Calculated properties

Ba2Ca2Ag4As3P (space group Cm, #8)
functional: GGA-PBEsol
Voigt–Reuss–Hill shear modulus: 34.32 GPa
modulus of elasticity (Hill average): 86.01 GPa
Γ-point frequency of the computational cell's topmost phonon branch: 261.2 1/cm
energy relative to the composition-weighted average of BaCaAg2As2 and BaCaAg2P2 in their P-3m1 forms: 2.316 meV atom⁻¹
Hill-averaged Poisson ratio: 0.253
longitudinal wave speed c_L in a polycrystal: 4.117 km s⁻¹

P21/m Bi2In4S9(101) on Fd-3m Si(111), fit 3
functional: r2SCAN+rVV10 with HSE06 band edges
valence-band offset (Bi2In4S9 minus Si): -1.56 eV
conduction-band offset (Bi2In4S9 minus Si): -0.375 eV